First-principles data

r2SCAN+rVV10 run on LiAlSiTe4 (Pm, monoclinic) finished: formation enthalpy = -0.4 eV atom⁻¹